Compound	Symmetry	Functional	Remark	Net moment [μB/formula unit]
N1 Nb2 Se2	R-3m	r2SCAN+rVV10	the magnetic order is undecided	0.34
MnFeCl6 (manganese iron chloride)	C2/m	r2SCAN+U+rVV10	-	1.00
Na3GaTiO5 (sodium gallium titanium oxide)	Pna2_1	r2SCANh	-	0.00
Ca3 Cl2 Se2	R-3m	r2SCAN+rVV10	-	0.00
Ag2ScRuO5 (silver scandium ruthenium oxide)	C2/m	r²SCAN	-	0.00
MnNiSe2 (manganese nickel selenide)	P-3m1	r²SCAN	doubtful	3.0
TiNb2MoHg	I4mm	r2SCAN+rVV10	-	0.00
Co2 Ge2 Ni2 Pd2 Si1	Pm	SOGGA	another spin order may be lower	0.78
WTeSe	P-6m2	r2SCAN+rVV10	-	0.00
CoBe2H5 (cobalt beryllium hydride)	I4	r²SCAN	-	0.00
Ni1 S6 Sb2 Sn1	P-31m	r2SCAN+rVV10	-	0.00
intermetallic LaGd2In	P4/mmm	GGA-PBEsol	not the ground state	14.64